Computed values

Crystal; Symmetry; Functional; Unit-cell volume [Å³]; Number of formula units Z
CoNiSi2; Pmc21; PET-OMAD-S (machine-learned potential); 92.66; 2